Cu8Zn9NiS18 [P31m] by r²SCAN -> unit-cell volume (36 atoms) 656.6 Å³, volume per atom 18.24 Å³
Mg3ZnSe4 [R-3m] by GGA-PBEsol -> conventional cell volume (hexagonal axes) 474.2 Å³, number of formula units Z 3
LiAlTi2O6 [P4/mmm] by GGA-PBE -> unit cell volume (Z = 1) 111.2 Å³, volume per atom 11.12 Å³
BaAgZn6 [P4/mmm] by HISS+SOC -> unit cell volume (Z = 1) 170.4 Å³
B2 TiPt [Pm-3m] by MACE-MPA-0 (machine-learned potential) -> volume of the conventional unit cell (2 atoms) 32.26 Å³, volume per atom 16.13 Å³
CaCo3C [Pm-3m] by r²SCAN -> cell volume 60.15 Å³, number of formula units Z 1, volume per atom 12.03 Å³
IrCoNiSi6 [Imm2] by GGA-PBE -> unit cell volume 250.3 Å³, number of atoms in the cell 18
Cd2SeTe [P-6m2] by GGA-PBEsol -> unit-cell volume 99.04 Å³, number of formula units Z 1
BiOF2 [P-1] by HSE06+D3 -> cell volume V (8 atoms) 132.2 Å³, volume per atom 16.52 Å³
75R-silicon carbide by GFN1-xTB (tight binding) -> volume of the conventional unit cell (hexagonal axes, 150 atoms) 1694 Å³, volume per atom 11.29 Å³
YMn2PN [Cmcm] by r2SCAN+rVV10 -> volume of the conventional unit cell 265.6 Å³, number of formula units Z 4
CaBiF6 [P42/m] by GGA-PBEsol -> conventional cell volume 220.3 Å³, number of atoms in the cell 16
Hg4SeS3 [P-43m] by Stillinger-Weber (force field) -> volume of the conventional unit cell 206.7 Å³, number of formula units Z 1
InSbSe2Te [R3m] by PBE+D3(BJ) -> unit cell volume (hexagonal axes, Z = 3) 407.9 Å³
rhodium germanide (RhGe) [Pnma] by GGA-PBEsol -> unit-cell volume 118.6 Å³, number of atoms in the cell 8
RbBe2CN3 [C2] by r2SCAN+rVV10 -> cell volume V (14 atoms) 198.8 Å³